Task: estimate the r2SCAN meta-GGA result for silicon(IV) oxide (No. 148).
Answer: volume of the conventional unit cell (hexagonal axes, Z = 36) 1845 Å³